Ag2BiScS4 [P2/m] | HSE06+SOC | undoped electrical conductivity over relaxation time along the best-conducting direction at 600 K 0.00011 ×10¹⁸ per Ω m s | undoped electrical conductivity over relaxation time along the best-conducting direction at 900 K 0.0096 ×10¹⁸ per Ω m s | relaxation-time-normalized conductivity at 600 K (undoped, second-highest principal value) 6.2e-05 ×10¹⁸ per Ω m s | relaxation-time-normalized conductivity at 900 K (undoped, second-highest principal value) 0.0068 ×10¹⁸ per Ω m s | electrical conductivity divided by relaxation time (undoped, third-best conducting axis, 600 K) 3.3e-05 ×10¹⁸ per Ω m s | electrical conductivity divided by relaxation time (undoped, third-best conducting axis, 900 K) 0.0040 ×10¹⁸ per Ω m s